Simulation summary

Task: estimate the r²SCAN result for Cs2BrClF8 in Immm.
Answer: conduction-band effective mass 16.00 m0

Q: What does r2SCAN+rVV10 give for cadmium tin arsenide (CdSnAs2) in P-4m2?
A: The formation energy from the elements is -0.16 eV/atom.
As measured, CdSnAs2 (I-42d) has a formation enthalpy of -60.7 kJ/mol.